When Pd2W [Immm] is calculated with r²SCAN (remark: metallic, and in good metals electrons carry most of the heat), the electronic thermal conductivity by Wiedemann Franz at 300 K (PBEsol) is 47 W/(m K), the bulk over shear modulus is 2.28, the longitudinal sound speed is 5.30 km/s, the transverse sound speed is 2.79 km/s, the mean sound speed is 3.12 km/s, the Debye temperature is 378 K and the minimum lattice thermal conductivity is 1.0 W/(m K). When Pt3Pd5W4 [C2] is calculated with LDA (remark: doubtful: it includes the strain energy of another functional's geometry), the energy of formation is -0.23 eV per atom. When CuLi2RbSe2 [I4/mmm] is calculated with r2SCAN+rVV10, the energy above hull is 62 meV/atom, the cohesive energy is 3.32 eV/atom and the density is 3.67 g/cm³. We ran r2SCAN+SOC on AgCu2VSe4 [P-42m] and found that its volume is 23.9 Å³ per atom. When MnAu4 [I4/m] is calculated with r²SCAN, the mean phonon frequency (Mn) is 149 cm-1 and the mean phonon frequency (Au) is 87 cm-1. When CuLa2N2F2 [I4/mmm] is calculated with r²SCAN, the calculated band gap is 0.00 eV. When a (100) slab of MoV6 [C2/m] (4.4 Å thick layer) is calculated with PBEsol, the density of states within about 0.2 eV of the Fermi level is 1.211 states/eV per atom. We ran r2SCAN+rVV10 on TaBaRbS4 [Pnma] and found that its mean electron mass is 2.30 electron masses. We ran r²SCAN on PtRh3Mn [P21/m] and found that its nearest neighbours (Mn–Rh) is 2.65 Å, its nearest neighbours (Mn–Pt) is 2.66 Å and its nearest neighbours (Rh–Rh) is 2.66 Å. We ran r2SCAN+rVV10 on La6Ir2Se3S [C2/m] and found that its electrons per atom (filled shells, Se 4p) is 4.5, its band centre from the Fermi level (filled shells, Se 4p) is -3.89 eV, its electrons per atom (filled shells, S 3p) is 4.6 and its band centre from the Fermi level (filled shells, S 3p) is -4.45 eV. We ran rVV10 on Cu2Te [C2/m] (remark: without LO-TO splitting) and found that its top optical phonon is 209 cm⁻¹. When ZnGaRu4Sc2 [P4/mmm] is calculated with r²SCAN, the density of states within about 0.2 eV of the Fermi level is 1.052 states/eV per atom. When C12H9ClN4OS [P-1] is calculated with r2SCAN+rVV10, the nearest neighbours (C–Cl) is 1.74 Å. We ran r²SCAN on SnAl3Ga2Sr5 [P-6m2] and found that its electrons per atom (filled shells, Ga 4s) is 1.4, its band centre from the Fermi level (filled shells, Ga 4s) is -5.72 eV, its electrons per atom (filled shells, Ga 4p) is 2.9, its band centre from the Fermi level (filled shells, Ga 4p) is -1.85 eV, its electrons per atom (filled shells, Al 3p) is 2.5 and its band centre from the Fermi level (filled shells, Al 3p) is -2.78 eV. When NpBa2Cs3S6 [C2/m] is calculated with r2SCAN+rVV10, the sizes of spin moments (with spin-orbit coupling, Np) is 2.20 μB. When a (110) slab of Cu2Ti3Hf [P4mm] (8.4 Å thick layer) is calculated with vdW-DF3-opt1, the density of states within about 0.2 eV of the Fermi level is 1.398 states/eV per atom.